Simulation summary

| formula | space group | method | cell volume V [Å³] | number of atoms in the cell |
|---|---|---|---|---|
| HfVPd2Si4 | P4/mmm | N12 | 113.2 | 8 |
| Ti5CuAl4 | P4/mmm, no. 123 | r²SCAN | 156.4 | 10 |